Simulation summary

Cr6Zr7 (R-3m, No. 166) by MACE-MPA-0 (machine-learned potential) => unit cell volume (hexagonal axes) 699.7 Å³, number of formula units Z 3
trirutile CoSb2O6 by r2SCAN => unit cell volume (Z = 2) 202.7 Å³
Cd4S3Se (R3m, No. 160) by r²SCAN+rVV10 => unit cell volume (hexagonal axes, 24 atoms) 620.0 Å³
NbInO4 (Cc, No. 9) by r2SCAN => volume of the unit cell (Z = 8) 587.3 Å³, volume per atom 12.24 Å³